Crystal	Symmetry	Case	Functional	Donor level below the CBM (DD-RSH-CAM) [eV]	Defect acceptor ionization energy EA − EV from DD-RSH-CAM [eV]	Distance of the deepest charge transition level from the closer band edge, calculated with DD-RSH-CAM [eV]
4H-ZnS	P6₃mc, No. 186	Oᵢ	the study of a defect in DD-RSH-CAM (with r2SCAN's lattice and size correction)	3.38	2.85	1.27